Simulation summary

We ran DFT-PBEsol on cubic Al₄N₃P (space group P-43m) and found that its cell volume V is 101.5 Å³ and its number of formula units Z is 1.

We ran PET-MAD-S 1.6 (machine-learned potential) on tetragonal Cs₂SrMgBi₂ intermetallic (space group P-4m2) and found that its cell volume V (Z = 1) is 267.9 Å³.

We ran DFT-PBEsol on hexagonal YScAl₆ intermetallic (space group P-6m2) and found that its cell volume V (Z = 1) is 145.2 Å³ and its volume per atom is 18.15 Å³.

When trigonal In₂GaAlAs₄ (indium gallium aluminum arsenide) (space group P3m1) is calculated with GFN1-xTB (tight binding), the cell volume V is 196.8 Å³ and the number of formula units Z is 1.

When trigonal SnSe (tin selenide) (space group P3m1) is calculated with rVV10 (remark: doubtful: it relaxed to a cell whose proportions differ from the given one's by over 8%), the conventional cell volume (Z = 1) is 62.43 Å³.

We ran CHGNet 0.3.0 (machine-learned potential) on monoclinic TaW₆ intermetallic (space group C2/m) and found that its unit cell volume (Z = 2) is 230.1 Å³.

We ran PET-OMat-S (machine-learned potential) on tetragonal Co₅PtNi₂ intermetallic (space group I4/mmm) and found that its unit cell volume is 184.1 Å³ and its number of atoms in the cell is 16.

We ran DFT (r2SCAN) on orthorhombic Pb₄S₂SeTe (space group Pmmm) and found that its conventional cell volume is 236.5 Å³ and its number of formula units Z is 1.

We ran PET-MAD-S 1.6 (machine-learned potential) on orthorhombic Al₂As₃Ga₂Sb (space group Fmm2) and found that its conventional cell volume (32 atoms) is 779.2 Å³.

When orthorhombic O₈Si₃Sn (space group Pmmm) is calculated with DFT-PBE, the cell volume V is 110.4 Å³ and the number of formula units Z is 1.

When monoclinic double perovskite NbO₆SmSr₂ is calculated with DFT (r2SCAN), the unit cell volume is 290.6 Å³ and the number of atoms in the cell is 20.

When hexagonal PdCu₃ intermetallic (space group P6₃/mmc) is calculated with DFT (r2SCAN), the conventional cell volume is 99.02 Å³ and the number of formula units Z is 2.

When tetragonal SnSrZr₂O₆ (tin strontium zirconium oxide) (space group P4/mmm) is calculated with SevenNet-l3i5 (machine-learned potential), the volume of the unit cell (10 atoms) is 147.9 Å³.

When brucite (H₂MgO₂) is calculated with HSE06+D3, the unit cell volume is 38.60 Å³ and the number of atoms in the cell is 5.

When trigonal HfS₆Te₂W₃ (space group P3m1) is calculated with r²SCAN+D3(BJ), the unit-cell volume is 246.5 Å³, the number of formula units Z is 1 and the volume per atom is 20.54 Å³.

We ran DFT-PBEsol on triclinic Cd₂O₃Te₂Zn₃ (space group P1) and found that its unit cell volume (Z = 1) is 183.8 Å³ and its volume per atom is 18.38 Å³.

When monoclinic ZrTiTa₄Mo₆ intermetallic (space group C2/m) is calculated with PET-OMat-S (machine-learned potential), the volume of the conventional unit cell (24 atoms) is 406.8 Å³.

When tetragonal Ta₅Os intermetallic (space group P4/mmm) is calculated with r²SCAN-L, the volume of the unit cell (6 atoms) is 104.6 Å³.

When tetragonal CoPtCu intermetallic (space group P4mm) is calculated with DFT (r2SCAN), the cell volume (Z = 2) is 76.14 Å³.

We ran hybrid DFT (HSE06) on rhombohedral MgSc₂MnO₆ (magnesium scandium manganese oxide) (space group R-3) and found that its unit-cell volume (hexagonal axes, Z = 3) is 315.9 Å³.

When Zn2SeTe (space group P3m1) is calculated with LAK, the unit cell volume (4 atoms) is 107.6 Å³.

We ran HSE06+D3 on trigonal YCuTe₂ (yttrium copper telluride) (space group P3m1) and found that its unit-cell volume is 107.4 Å³ and its number of formula units Z is 1.

When orthorhombic PtSi₂ (platinum silicide) (space group Pnnm) is calculated with hybrid DFT (HSE06), the unit cell volume is 94.54 Å³ and the number of atoms in the cell is 6.

We ran hybrid DFT (HSE06) on monoclinic Cu₂HgS₃SiTe (space group Cm) and found that its unit cell volume (Z = 2) is 344.3 Å³.

When tetragonal GeLi₂S₄Zn (space group I-42m) is calculated with DFT-PBEsol, the unit cell volume (Z = 2) is 310.3 Å³ and the volume per atom is 19.39 Å³.

When monoclinic NaSi (sodium silicide) (space group C2/c) is calculated with DFT (r2SCAN), the unit cell volume (32 atoms) is 757.1 Å³.

We ran MACE-MPA-0 (machine-learned potential) on orthorhombic Ni₂O₅S₇Ta₄ (space group Amm2) and found that its unit cell volume is 722.4 Å³ and its number of atoms in the cell is 36.

When orthorhombic AgScMoO₅ (silver scandium molybdenum oxide) (space group Cccm) is calculated with DFT (r2SCAN), the cell volume V is 1079 Å³, the number of atoms in the cell is 64 and the volume per atom is 16.86 Å³.

When cubic PtAlSi (platinum aluminum silicide) (space group F-43m) is calculated with PET-MAD-S 1.6 (machine-learned potential), the volume of the unit cell (12 atoms) is 196.7 Å³.

When tetragonal BrCa₃Cl₂Sb (space group P4/mmm) is calculated with GAM, the unit cell volume is 225.8 Å³ and the number of atoms in the cell is 7.

We ran r²SCANh on BaCdGa4O8 (space group Imm2) and found that its unit cell volume is 380.8 Å³, its number of formula units Z is 2 and its volume per atom is 13.60 Å³.

When hexagonal ScO (scandium oxide) (space group P6₃/mmc) is calculated with LAK, the unit cell volume is 46.00 Å³, the number of atoms in the cell is 4 and the volume per atom is 11.50 Å³.